First-principles data

When a Cu vacancy defect in Cu2AlBS4 (space group I-4, tetragonal) (Wyck. 2c, x/a = 0, y/b = 0.5, z/c = 0.25) is calculated with DD-RSH-CAM, the transition level above valence band (0/-1) is 0.90 eV and the transition level below conduction band (0/-1) is 2.67 eV.